MACE-MPA-0 (machine-learned potential) run on In2AgNiPd (#156) finished: cell volume (Z = 1) = 93.84 Å³, volume per atom = 18.77 Å³
HSE06 run on NaCsS2 (#44) finished: unit-cell volume = 305.9 Å³, number of formula units Z = 2, volume per atom = 38.24 Å³
LDA run on Co4Ir2Ni3 (C2/m) (remark: doubtful) finished: unit cell volume (18 atoms) = 195.1 Å³
r²SCAN+SOC run on Cu2AgBa (#166) finished: unit cell volume (hexagonal axes) = 281.3 Å³, number of formula units Z = 3, volume per atom = 23.44 Å³